{"formula": "AlZrMoS5", "sg": "R-3m, rhombohedral", "xc": "r²SCAN+rVV10", "remark": "the magnetic order is undecided", "total moment μ_tot [μB per formula unit]": 0.13}
{"formula": "Pd12AuSb3", "sg": "P4/mmm", "xc": "r2SCAN", "total moment μ_tot [μB per formula unit]": 0.00}
{"formula": "WCoRu", "sg": "Imm2, orthorhombic", "xc": "r2SCAN", "remark": "another spin order may be lower", "total moment μ_tot [μB per formula unit]": 1.95}
{"formula": "half-Heusler ScNiSb", "sg": "F-43m, cubic", "xc": "r²SCAN+rVV10", "total moment μ_tot [μB per formula unit]": 0.00}
{"formula": "Cu5Sc6VO13", "sg": "Pmm2, orthorhombic", "xc": "r²SCAN+U", "remark": "the magnetic order is undecided", "total moment μ_tot [μB per formula unit]": 2.0}
{"formula": "Ca2Pb3O8", "sg": "C2/m, monoclinic", "xc": "r2SCAN", "total moment μ_tot [μB per formula unit]": 0.00}
{"formula": "Cs2NiO2", "sg": "I4/mmm", "xc": "LAK", "remark": "other calculations of this phase find no net moment", "total moment μ_tot [μB per formula unit]": 1.95}
{"formula": "CrTeO3F3", "sg": "R3, rhombohedral", "xc": "r²SCAN+U", "remark": "the magnetic order is undecided", "total moment μ_tot [μB per formula unit]": 0.00}
{"formula": "KAu(IO3)4", "sg": "C2, monoclinic", "xc": "r2SCAN", "total moment μ_tot [μB per formula unit]": 0.00}
{"formula": "GdCo", "sg": "R-3m, rhombohedral", "xc": "r2SCAN", "remark": "the magnetic order is undecided", "total moment μ_tot [μB per formula unit]": 0.00}
{"formula": "LaNiO", "sg": "R-3m, rhombohedral", "xc": "r2SCAN", "total moment μ_tot [μB per formula unit]": 0.00}
{"formula": "NaAgO", "sg": "I4/mmm", "xc": "r2SCAN", "total moment μ_tot [μB per formula unit]": 0.00}
{"formula": "Mg7Cd8SnSe8S8", "sg": "Cm, monoclinic", "xc": "HSEsol", "total moment μ_tot [μB per formula unit]": 0.00}
{"formula": "Au5Si3", "sg": "C2/m, monoclinic", "xc": "r2SCAN", "total moment μ_tot [μB per formula unit]": 0.00}
{"formula": "rhombohedral EuOF", "xc": "BEEF-vdW", "remark": "other calculations of this phase find no net moment", "total moment μ_tot [μB per formula unit]": 6.0}
{"formula": "YCu2Sb2", "sg": "P4/nmm, tetragonal", "xc": "r²SCAN+rVV10", "total moment μ_tot [μB per formula unit]": 0.00}
{"formula": "LiTlS", "sg": "P4/nmm, tetragonal", "xc": "PBEsol", "total moment μ_tot [μB per formula unit]": 0.00}
{"formula": "PbCO3", "sg": "Cc, monoclinic", "xc": "r2SCAN", "total moment μ_tot [μB per formula unit]": 0.00}
{"formula": "C11H9O10", "sg": "R3", "xc": "r2SCAN", "total moment μ_tot [μB per formula unit]": 0.00}
{"formula": "CuS2C2O6F6", "sg": "P-1", "xc": "HISS", "remark": "other calculations of this phase find no net moment", "total moment μ_tot [μB per formula unit]": 1.00}
{"formula": "Ga2SnGeSe6", "sg": "Fdd2", "xc": "r²SCAN+rVV10", "total moment μ_tot [μB per formula unit]": 0.00}
{"formula": "GaSiO2", "sg": "C2, monoclinic", "xc": "r2SCAN", "total moment μ_tot [μB per formula unit]": 0.00}
{"formula": "RaLu2Se2Br4", "sg": "P21/m", "xc": "r²SCAN+rVV10", "total moment μ_tot [μB per formula unit]": 0.00}
{"formula": "ScCo5", "sg": "P6/mmm", "xc": "r2SCAN", "total moment μ_tot [μB per formula unit]": 7.87}
{"formula": "CsSn(CO3)F", "sg": "P-6m2, hexagonal", "xc": "r2SCAN", "total moment μ_tot [μB per formula unit]": 0.00}
{"formula": "B2 ScRh", "sg": "Pm-3m", "xc": "r2SCAN", "total moment μ_tot [μB per formula unit]": 0.00}
{"formula": "Fe2Co4TlGa", "sg": "R-3m, rhombohedral", "xc": "PBE", "remark": "another spin order may be lower", "total moment μ_tot [μB per formula unit]": 10.25}
{"formula": "Ti2FePd9", "sg": "P4/mmm, tetragonal", "xc": "MS-PBEl", "remark": "other calculations of this phase find no net moment", "total moment μ_tot [μB per formula unit]": 4.53}
{"formula": "LiMgNb3O9", "sg": "P3c1, trigonal", "xc": "r2SCAN", "total moment μ_tot [μB per formula unit]": 0.00}
{"formula": "NiMo2O7", "sg": "C2/c, monoclinic", "xc": "r2SCAN", "remark": "the magnetic order is undecided", "total moment μ_tot [μB per formula unit]": 2.0}
{"formula": "PbMg7Hg4Zn4S16", "sg": "I-4, tetragonal", "xc": "r²SCANh", "total moment μ_tot [μB per formula unit]": 0.00}
{"formula": "Pb2(VO)3(SeO3)5", "sg": "Pnma, orthorhombic", "xc": "r²SCANh", "remark": "in its own antiferromagnetic order", "total moment μ_tot [μB per formula unit]": 0.00}